First-principles data

YMg2Ga4 (C2/c, #15) by DFT (r2SCAN) -> interband ε2 (0.5 eV) 62, interband ε2 (0.75 eV) 50, interband ε2 (1 eV) 38, interband ε2 (1.25 eV) 25, interband ε2 (1.5 eV) 23, interband ε2 (2 eV) 24
LaPtGe2 (Immm, #71) by DFT (r2SCAN) -> interband ε2 (3 eV) 16, interband ε2 (5 eV) 9.3
VMo2B2 (Cmmm, #65) by DFT (r2SCAN) -> interband ε2 (3 eV) 20, interband ε2 (5 eV) 15
Ti3Mo2Ga (Cmmm) by DFT (r2SCAN) -> interband ε2 (3 eV) 20, interband ε2 (5 eV) 12
CaScTaIr2 (I-4m2, #119) by DFT (r2SCAN) -> interband ε2 (3 eV) 11, interband ε2 (5 eV) 12
Cr2MnSnN (P4/mmm) by DFT (r2SCAN) -> interband ε2 (3 eV) 12, interband ε2 (5 eV) 7.8
Sc2Ir5P2 (P4/mmm, #123) by DFT (r2SCAN) -> interband ε2 (0.5 eV) 44, interband ε2 (0.75 eV) 21, interband ε2 (1 eV) 22, interband ε2 (1.25 eV) 22, interband ε2 (1.5 eV) 26, interband ε2 (2 eV) 32
Pd7SnBi2P2 (I4/mmm, #139) by DFT (r2SCAN) -> interband ε2 (3 eV) 9.5, interband ε2 (5 eV) 5.2
V2WRu (P4/mmm) by DFT (r2SCAN) -> interband ε2 (0.5 eV) 118, interband ε2 (0.75 eV) 122, interband ε2 (1 eV) 52, interband ε2 (1.25 eV) 39, interband ε2 (1.5 eV) 34, interband ε2 (2 eV) 32
La4C2N5 (C2/m, #12) by DFT (r2SCAN) -> interband ε2 (3 eV) 5.0, interband ε2 (5 eV) 6.4